Au2AgZn (P4/mmm); PBEsol; unit cell volume 64.18 Å³; number of formula units Z 1
AuZr2Hf (P4/mmm, no. 123); HISS; unit cell volume (4 atoms) 86.04 Å³
TlCl (Fm-3m, no. 225); r²SCAN; unit cell volume 265.8 Å³; number of atoms in the cell 8
Ga3Ir2Ti3 (P-62m, no. 189); HSE06; unit cell volume 125.3 Å³; number of formula units Z 1; volume per atom 15.66 Å³
Re3TaS4Te4 (Pm, no. 6); rev-vdW-DF2; unit cell volume (Z = 1) 261.8 Å³; volume per atom 21.82 Å³
VKO3 (Pbcm, no. 57); HSEsol; unit cell volume 308.2 Å³; number of atoms in the cell 20
CaO2 (Cmcm, no. 63); AM05; unit cell volume (Z = 4) 169.9 Å³
Sn2S2SeTe (P3m1); r²SCAN+D3(BJ); unit cell volume 155.7 Å³; number of atoms in the cell 6; volume per atom 25.95 Å³